Computed values

compound, space group, case, theory, remark, result
Ti₄Nb₃C₃N₄, #107, -, MACE-MPA-0 (machine-learned potential), -, elastic constant C44 136.5 GPa; Poisson's ratio (Hill average) 0.259
BaSrSn2N4, I-4, -1% uniaxial strain along [110], PET-MAD-S 1.6 (machine-learned potential), -, volume 17.7 Å³/atom
non-crystalline germanium-sulfur (38 at.% Ge and 62 at.% S), -, -, r²SCAN+rVV10, a learned potential made the glass, harmonic heat capacity (100 K) 0.273 J/(g K); harmonic heat capacity (150 K) 0.359 J/(g K); harmonic heat capacity (200 K) 0.413 J/(g K); harmonic heat capacity (250 K) 0.447 J/(g K); harmonic heat capacity (300 K) 0.468 J/(g K); harmonic heat capacity (400 K) 0.491 J/(g K)
AlSb, P42/mnm, -, HSE06 + spin-orbit coupling, -, undoped Seebeck coefficient (600 K) -363 μV/K; undoped Seebeck coefficient (900 K) -270 μV/K
NbRh, #51, -, r²SCAN, -, states at the Fermi level per eV per atom of its element (Nb 4d) 1.24; states at the Fermi level per eV per atom of its element (Rh 4d) 0.44
Ga₂Al₂N₃P, #156, -, PBEsol, -, elastic Debye temperature 598.9 K
Sn₂TeS₃, #12, "substitutional Al on the Sn site, site 4i at 0.25 0 0.5", DD-RSH-CAM, -, transition level above valence band (+1/0) 0.03 eV; transition level below conduction band (+1/0) 1.19 eV; transition level above valence band (0/-1) 0.42 eV; transition level below conduction band (0/-1) 0.81 eV
WC-type MoC, -, -, r²SCAN, -, phonon-limited resistivity at 300 K along the best direction 7.78 μΩ cm
La₃RuSi₂, #62, -, r²SCAN, -, resistivity times mean free path along worst axis 99.7 ×10⁻¹⁶ Ω m²
Al4As2PSb, I-4, -, PET-OMAD-S+D3(BJ) (machine-learned potential), -, lowest optical phonon at the zone centre (negative if imaginary) 81.39 cm⁻¹
MoFe₄Rh, #216, -, r²SCAN + spin-orbit coupling, -, spin magnetisation 1.41 T
LiHfRhGe, #216, -, PBEsol, doubtful, hole mass (harmonic mean over directions) 0.874 m_e
Y₃Se₂S₂, #12, -, r²SCAN+rVV10, -, formation energy -2.29 eV/atom
SrCaMgAsP, #36, -, r²SCAN+rVV10, -, shear modulus 32.2 GPa; Young's modulus 79.0 GPa; Poisson ratio 0.23; density 3.34 g/cm³; hydrostatic bulk modulus 45.7 GPa; universal anisotropy index 0.77
F-43m CdS(110)/I-42d CdSnAs₂(110), -, -, r²SCAN+rVV10 with HSE06 band edges, -, valence offset (film less substrate) -1.35 eV; conduction offset (film less substrate) 0.573 eV
Zr₂IrCu, #11, -, r²SCAN, -, field gradient Vzz (Cu) 3.81 ×10²¹ V/m²; field gradient's asymmetry (Cu) 0.63; quadrupole coupling size (Cu) 20.3 MHz; highest NQR line (Cu) 10.8 MHz
In₂CrF₈, #12, -, HSE06, -, electronic permittivity 2.32; refractive index 1.52; birefringence 0.043; reflectance below the gap 0.043; electronic polarisability 10.7 Å³ per formula unit
K₂CdTiSe₄, #121, -, r²SCANh, without LO-TO splitting, highest zone-center phonon frequency 324 cm-1
BaCa(BO₃)F, #8, -, r²SCAN, -, elastic constant (C44) 25.3 GPa; elastic constant (C55) 32.5 GPa; elastic constant (C66) 6.7 GPa; elastic constant (C15) -1.7 GPa; elastic constant (C25) -1.4 GPa; elastic constant (C35) 0.5 GPa
TiSbSe4, C2/m, -, r²SCAN+rVV10, -, interband ε2 (3 eV) 6.4; interband ε2 (5 eV) 13
CoNiCu2, P3m1, "Ga substituting for Ni (next to 3 Co, 3 Cu and 6 Ni), 25% Ga", r²SCAN, doubtful, spin polarisation near the Fermi level -45.53 %; net spin moment of the cell 8.793 μB
LuYSi₂O₇, #5, -, r²SCAN, -, mean electron effective mass 0.53 m_e
Na₂CdGe₂Se₆, #9, on the r2SCAN+rVV10 structure, r²SCANh, -, theoretical band gap 2.50 eV
B2CS, I-42d, -, r²SCAN, -, isochoric specific heat at 298 K 0.757 J/(g K)